First-principles data

According to r2SCAN meta-GGA, GaBAsSb (No. 9) has a frequency of the lowest Γ-point optical mode (negative values denote imaginary frequencies) of 92.15 cm⁻¹.
According to r2SCAN+rVV10 with HSE06 band edges, the orthorhombic yttrium fluoride (101)/trigonal ThCu2P2 (0001) heterojunction has a valence band discontinuity ΔE_v (positive if higher in YF3) of -6.24 eV and a conduction band discontinuity ΔE_c (positive if higher in YF3) of 3.72 eV.
According to r2SCAN meta-GGA, Ti2Pt3Cu4 (No. 12) has an average interband contribution to Im(ε) in the 800–2500 nm range of 27.
According to r2SCAN meta-GGA, YIrAl (No. 189) has an incompressibility of 127 GPa.